First-principles data

TlCrS2 (R3m); r2SCAN + SOC; magnetic polarization J (spin only) 0.42 T; vs experiment: TlCrS2 (phase not stated): saturation moment per atom = 0.497 μB (powder, 3 K)